At the DFT (r2SCAN) level, Eu1 O9 Si3 Sn1 (P-6c2) shows a V_zz at the Eu nucleus of 17.1 ×10²¹ V/m², a quadrupole asymmetry parameter for europium of 0.00, a magnitude of C_Q(Eu) of 372 MHz, a highest-frequency Eu NQR line of 112 MHz, a V_zz at the Sn nucleus of -0.031 ×10²¹ V/m² and a quadrupole asymmetry parameter for tin of 0.00.
At the DFT (r2SCAN) level, Au2 S4 Sr1 (I4_1/a) (at 300 K) shows a phononic part of the thermal conductivity for heat flow along the crystallographic a axis of 7.8 W m-1 K-1, a κ_L,b of 7.8 W m-1 K-1 and a lattice thermal conductivity κ_l in the c direction of 9.7 W m-1 K-1.
At the r²SCAN shifted to the HSE06 gap level, Ba2Ru3O9(OH) (P212121) shows a calculated absorption threshold measured from the band-gap energy of 0.11 eV, a threshold energy for direct absorption of 10 per micrometer of 1.96 eV, a direct absorption coefficient at 589 nm of 11 per μm and an ideal solar cell efficiency for a 0.5 μm thick absorber with direct absorption only of 25.4 %.
According to r²SCAN+rVV10 with HSE06 band edges, a film of ε-ZnO2H2(010) on trigonal hafnium diselenide (0001) has a ΔE_v (ZnO2H2 relative to HfSe2) of -1.51 eV and a ΔE_c (ZnO2H2 relative to HfSe2) of 2.41 eV.
At the DFT (r2SCAN) level, Co3 Rh3 V2 (Pmmm) shows a bulk modulus of 214 GPa.
According to DFT (r2SCAN), Hf1 Ru1 Ti4 (C2/m) has a magnitude of C_Q(Ru) of 53.7 MHz and a highest-frequency Ru NQR line of 14.6 MHz.
At the hybrid DFT (HSE06) level, antisite aluminum on the calcium sublattice in dmitryivanovite (monocalcium aluminate) (site 4e at 0.0 0.21 0.13) (remark: further charges may be stable) shows an ε(+1/-1) − E_v of 5.37 eV and an E_c − ε(+1/-1) of 0.89 eV.
According to DFT (r2SCAN), As2 Sb1 Sc6 Se3 (C2/m) has a lightness (L*) of 62, a CIELAB a* of -1, a CIELAB b* of -4 and a chroma (C*_ab) of 4.
At the DFT (r2SCAN) level, hcp samarium (P6_3/mmc) shows a ρλ product along the least favorable axis of 17.6 ×10⁻¹⁶ Ω m².
At the DFT (r2SCAN) level, Ir5 Rh4 (I4/mmm) shows a mean imaginary part of the interband dielectric function from 800 to 2500 nm of 74.
At the r²SCAN+rVV10 level, Al2 Bi1 P1 (I-42d) shows a ratio of bulk modulus to shear modulus of 1.79, a longitudinal wave speed c_L of 4.90 km s⁻¹, a v_t of 2.78 km s⁻¹, an average elastic wave velocity v_m of 3.09 km s⁻¹, a Debye temperature T_D of 313 K and a lower limit of lattice thermal conductivity of 0.67 W m-1 K-1.
At the DFT (LDA) level, Mo3 Re1 S6 Te2 (Cm) (remark: doubtful: it includes the strain energy of another functional's geometry) shows a formation enthalpy of -0.86 eV/atom.
According to SevenNet-l3i5 (machine-learned potential), ordered Sc0.75Al0.25N (I4/mmm) (+1% biaxial strain in the (001) plane) has a strain energy of 2.604 meV atom⁻¹ and an average in-plane stress (tensile positive) of 3.753 GPa.
At the hybrid DFT (HSE06) level, a niobium substitutional on aluminum in Al0.5N0.5 glass (mean over sites) (remark: this method missed its lab check in oxides; a learned potential made the glass) shows an unrelaxed charge transition level from E_VBM, +2 → +1 in the +2 geometry of 2.55 eV, a +2 → +1 charge transition level below the conduction band bottom, atoms fixed in the relaxed structure of charge state +2 of 0.96 eV, an unrelaxed charge transition level from E_VBM, +1 → +2 in the +1 geometry of 0.60 eV, a +1 → +2 charge transition level below the conduction band bottom, atoms fixed in the relaxed structure of charge state +1 of 2.92 eV, an unrelaxed charge transition level from E_VBM, +1 → 0 in the +1 geometry of 3.27 eV and a +1 → 0 charge transition level below the conduction band bottom, atoms fixed in the relaxed structure of charge state +1 of 0.25 eV.
At the r²SCAN+rVV10 level, As1 B1 F1 H4 N1 O4 (Cc) shows a V_zz at the N nucleus of 0.49 ×10²¹ V/m², a quadrupole asymmetry parameter for nitrogen of 0.96, a magnitude of C_Q(N) of 0.243 MHz, a highest-frequency N NQR line of 0.240 MHz, a V_zz at the B nucleus of 0.076 ×10²¹ V/m² and a quadrupole asymmetry parameter for boron of 0.97.
At the DFT (r2SCAN) level, Li7Al (P-1) shows a θ_D^el of 435.0 K.
According to r²SCAN+rVV10, cubic ZrMo2(100)/cubic thorium mononitride (100) has a work per unit area to separate the interface into two free surfaces of 3.13 J m⁻², a closest atomic contact across the interface of 2.16 angstrom and a contact potential across the interface of 1.30 eV.
According to PBEsol+DMFT, Hf1 Ni1 Si3 W1 (Pm) has a largest lasting magnetic moment of any d shell in the paramagnetic regime of 0.063 μB, an instantaneous d-shell moment (maximum over sites) of 1.017 μB and a mass enhancement m*/m of 1.102.
According to r²SCAN with HSE06 band edges, antisite aluminum on the titanium sublattice in Al4 O8 Ti1 (C2/m) (remark: further charges may be stable) has a FWHM at room temperature of the luminescence from electron capture by a centre of charge 0 of 0.78 eV.
At the r²SCAN+rVV10 level, C10H22Br2N4O2 (P-1) shows a bulk modulus of 18 GPa.
At the DFT (r2SCAN) level, Mg2 Rh5 Si3 (Cmc2_1) shows a plasma energy of 2.78 eV, a root-mean-square Fermi velocity of 3.12 ×10⁵ m/s, a product of electrical resistivity ρ and carrier mean free path λ of 22.6 ×10⁻¹⁶ Ω m², a lowest Drude plasma frequency of 2.24 eV, a max. plasma freq. of 3.06 eV and a product of resistivity and electron mean free path along the most favourable axis of 18.6 ×10⁻¹⁶ Ω m².
According to DFT (r2SCAN), Cu1 Hf1 Ti1 (I4mm) has an electronic density of states at the Fermi level N(E_F) of 0.49 per eV per atom.
According to PET-OMat-S (machine-learned potential), a neutral Xe interstitial in Y6RhIn2 (P-62m) (27-atom cell, from the pure elements) (remark: doubtful) has a formation energy of 3.25 eV.
At the HSE06 with spin–orbit coupling level, the InSb0.4375P0.5625/indium arsenide heterojunction, strained to InAs (110) shows a ΔE_c (InAs relative to InSb0.4375P0.5625) of -0.494 eV, a ΔE_v (InSb0.4375P0.5625 relative to InAs) of 0.253 eV, a calculated bandgap of InSb0.4375P0.5625 of 0.540 eV and a calculated bandgap of InAs of 0.300 eV.
At the DFT (r2SCAN) level, Mg3 Mn2 Y4 (P2/m) shows a bulk modulus of 43 GPa.
At the DFT (r2SCAN) level, In1 Mg1 Sc1 (P6_3/mmc) shows a local magnetic moment on Sc of 0.07 μB.
At the hybrid DFT (HSE06) level, AlB2-type manganese diboride (+0.75% uniaxial strain along [1-100]) shows a magnetization M of 0.00 μB per atom. When unstrained MnB2 (AlB2 type, P6/mmm) is measured, the saturation moment per atom is 0.0833 μB (bulk magnetic measurements).
At the r²SCAN+U level, BiFeSbO6 (P312) (remark: may be too low, without LO-TO splitting) shows a highest phonon frequency ω_max of 656 cm⁻¹.
According to r²SCAN+U, zinc manganite (Fddd) has a distance to the convex hull of 0.0 meV atom⁻¹ and a density ρ of 5.24 g/cm^3. In experiments on ZnMn2O4 (hetaerolite, tetragonal, I41/amd), the density is 5.18 g/cm³ (specific gravity of mineral).
At the r²SCAN+rVV10 level, C3H3O3F4 (C2/c) shows a ⟨q_Bader⟩(C) of 1.45 e, a ⟨q_Bader⟩(H) of 0.65 e, a ⟨q_Bader⟩(O) of -1.23 e and a ⟨q_Bader⟩(F) of -0.66 e.
At the r²SCAN with HSE06 band edges level, a phosphorus substitutional on nitrogen in scandium carbodiimide (R-3c) (in equilibrium with the phases into which the crystal would decompose) (remark: further charges may be stable) shows a formation energy (charge +2, Fermi level at VBM) of 1.12 eV, a formation energy (charge +1, Fermi level at VBM) of 2.31 eV and a formation energy (charge 0, Fermi level at VBM) of 3.86 eV.
According to r²SCAN+rVV10 with HSE06 band edges, Si vacancy in CsSmSiS4 (P212121) has an emission FWHM at room temperature for hole capture in charge state -2 of 0.42 eV.